C13H9ClN2O2 (P2_1); r2SCAN+rVV10; average Bader volume of C: 9.6 Å³; average Bader volume of H: 5.4 Å³; average Bader volume of O: 17.5 Å³; average Bader volume of N: 13.6 Å³; average Bader volume of Cl: 29.5 Å³